DFT results

crystal  symmetry  case  theory  result
Fe2Si  P-3m1  -  DFT (r2SCAN)  occupation n_3d per Fe atom 7.0; Fe 3d-band center vs. EF (occupied states) -2.37 eV; occupation n_3p per Si atom 3.0; Si 3p-band center vs. EF (occupied states) -5.01 eV
cubic La3Bi3O11  Pn-3, no. 201  -  DFT (r2SCAN)  reflectance difference between polarizations at 633 nm 0 points; average interband ε2 from 800 to 2500 nm 2.7; mean absorption cross section per unit volume of a small sphere in water at wavelengths from 700 to 1350 nm 2.71 μm² per μm³; mean absorption cross section per unit volume of a small sphere in water at wavelengths from 400 to 700 nm 3.1 μm² per μm³
triclinic Ni3Mn2Ti(PO4)6  P1, no. 1  -  r²SCAN+U  mean Bader charge on nickel atoms 1.48 e; mean Bader charge on manganese atoms 1.94 e; mean Bader charge on titanium atoms 2.46 e; mean Bader charge on phosphorus atoms 3.89 e; mean Bader charge on oxygen atoms -1.42 e
monoclinic Tl4CePu3O12  C2/m, no. 12  -  r²SCAN+U  occupation n_6s per Tl atom 1.8; occupied Tl 6s band center relative to the valence band maximum -2.72 eV; occupation n_6p per Tl atom 0.5; occupied Tl 6p band center relative to the valence band maximum -2.67 eV; occupation n_5d per Ce atom 1.4; occupied Ce 5d band center relative to the valence band maximum -3.56 eV
tetragonal Ti2MoSn  P4/mmm, no. 123  (110) face, Ti2MoSn termination above Ti2MoSn  DFT (r2SCAN)  isotropic part of the surface stress tensor (positive for tension) 3.2 N/m
tetragonal Na2BF5  I41/amd, no. 141  -  MGGAC  calculated E_gap 7.70 eV
rhombohedral Mg2FeNbO6  R3, no. 146  -  r²SCAN+U  minimum niobium–oxygen bond distance d_min 1.91 Å; minimum iron–oxygen bond distance d_min 1.93 Å; minimum magnesium–oxygen bond distance d_min 2.03 Å
Ga3NPSb  P3m1  at 4 GPa  DFT (r2SCAN)  density of states within about 0.2 eV of the Fermi energy 0.149 states/eV per atom